| Compound | Symmetry | Functional | Result |
|---|---|---|---|
| UGa3 | Pm-3m | DFT (r2SCAN) | number of 4p electrons per gallium atom in filled states 1.7; centroid of the occupied Ga 4p PDOS (EF = 0) -2.88 eV |
| tetragonal Tl₆SBr₄ | P4/mnc | r2SCAN+rVV10 | number of 6s electrons per thallium atom in filled states 1.8; occupied Tl 6s band centre relative to the VBM -4.37 eV; number of 6p electrons per thallium atom in filled states 0.9; number of 3p electrons per sulfur atom in filled states 4.6; occupied S 3p band centre relative to the VBM -1.81 eV; number of 4p electrons per bromine atom in filled states 5.3 |
| orthorhombic Ce₃NS₃ | Pnma | DFT (r2SCAN) | number of 3p electrons per sulfur atom in filled states 4.6; centroid of the occupied S 3p PDOS (EF = 0) -3.74 eV |
| monoclinic Tl₂UI₂Br₄ | C2/m | r2SCAN+U | number of 6s electrons per thallium atom in filled states 2.0; occupied Tl 6s band centre relative to the VBM -4.02 eV; number of 6p electrons per thallium atom in filled states 0.7; number of 6d electrons per uranium atom in filled states 2.3; number of 5f electrons per uranium atom in filled states 2.8; occupied U 5f band centre relative to the VBM -0.78 eV |